Task: estimate the r2SCAN meta-GGA result for AgCu2VSe4 in P-42m, #111.
Answer: largest electro-optic tensor element rij 0.25 pm/V, largest EO figure of merit n³r 4.95 pm/V and max. EO figure of merit n³r/εr (εr parallel to the field) 0.70 pm/V

Q: What does r2SCAN meta-GGA give for YAgSeS in P21, #4?
A: The largest electro-optic tensor element rij is 1.31 pm/V, the largest EO figure of merit n³r is 26.9 pm/V and the max. EO figure of merit n³r/εr (εr parallel to the field) is 1.56 pm/V.

Task: estimate the r2SCAN meta-GGA result for anhydrous beryllium sulfate in I-4, #82.
Answer: largest electro-optic tensor element rij 0.69 pm/V, largest EO figure of merit n³r 2.47 pm/V and max. EO figure of merit n³r/εr (εr parallel to the field) 0.57 pm/V

Task: estimate the r2SCAN and r2SCAN+rVV10 result for AgCd2GaTe4 in I-42m.
Answer: largest electro-optic tensor element rij 7.20 pm/V, largest EO figure of merit n³r 179 pm/V and max. EO figure of merit n³r/εr (εr parallel to the field) 16.0 pm/V

Task: estimate the r2SCAN meta-GGA result for Ag2CdSiSe2S2 in C2, #5.
Answer: largest electro-optic tensor element rij 3.58 pm/V, largest EO figure of merit n³r 60.1 pm/V and max. EO figure of merit n³r/εr (εr parallel to the field) 6.12 pm/V

Q: What does r2SCAN and r2SCAN+rVV10 give for AgAlTeSe in Cc, #9?
A: The largest electro-optic tensor element rij is 4.58 pm/V, the largest EO figure of merit n³r is 84.9 pm/V and the max. EO figure of merit n³r/εr (εr parallel to the field) is 9.21 pm/V.

Q: What does r2SCAN meta-GGA give for InPS4 in I-4, #82?
A: The largest electro-optic tensor element rij is 6.56 pm/V, the largest EO figure of merit n³r is 75.7 pm/V and the max. EO figure of merit n³r/εr (εr parallel to the field) is 9.25 pm/V.

Task: estimate the r2SCAN meta-GGA result for TiSnO4 in I-4m2, #119.
Answer: largest electro-optic tensor element rij 46.7 pm/V, largest EO figure of merit n³r 489 pm/V and max. EO figure of merit n³r/εr (εr parallel to the field) 9.73 pm/V

Task: estimate the r2SCAN meta-GGA result for ZnBeSe2 in Cm, #8.
Answer: largest electro-optic tensor element rij 1.25 pm/V, largest EO figure of merit n³r 18.7 pm/V and max. EO figure of merit n³r/εr (εr parallel to the field) 2.16 pm/V

Q: What does r2SCAN meta-GGA give for CsB3H8 in Cmcm?
A: The largest electro-optic tensor element rij is 0.00 pm/V, the largest EO figure of merit n³r is 0.00 pm/V and the max. EO figure of merit n³r/εr (εr parallel to the field) is 0.00 pm/V.

Task: estimate the r2SCAN meta-GGA result for CaZnOSe in P63mc, #186.
Answer: largest electro-optic tensor element rij 2.91 pm/V, largest EO figure of merit n³r 26.1 pm/V and max. EO figure of merit n³r/εr (εr parallel to the field) 2.30 pm/V

Q: What does r2SCAN and r2SCAN+rVV10 give for BiS2 in P21?
A: The largest electro-optic tensor element rij is 5.40 pm/V, the largest EO figure of merit n³r is 227 pm/V and the max. EO figure of merit n³r/εr (εr parallel to the field) is 7.89 pm/V.